Computed values

According to PBE+D3(BJ), an atomically thin sheet of Janus PtSSe (2 ML) has a cleavage energy Ecl of 0.7 J m⁻². According to WC, Pb2CdTe3 (P-3m1) has an E_form of -0.3 eV atom⁻¹. At the DFT (r2SCAN) level, ThRh3C (Pm-3m) shows a magnetization M of 0.0 μB/atom. According to DFT (r2SCAN), CsSn (P42/nmc) has an E_form of -0.4 eV atom⁻¹. At the DFT (r2SCAN) level, Ba2GdTaO6 (Fm-3m) shows a calculated density of 7.61 g/cc, an energy relative to competing phases of -67 meV per atom and an E_coh per atom of 6.73 eV atom⁻¹. At the DFT (r2SCAN) level, Zr2TcIr (Fm-3m) shows a magnetization M of 0.0 μB/atom. At the optB86b-vdW level, ScSbSi2Te6 (R3) shows an E_form of -0.4 eV atom⁻¹. According to rev-vdW-DF2, AlPS4 (P-42c) has an E_form of -0.6 eV atom⁻¹.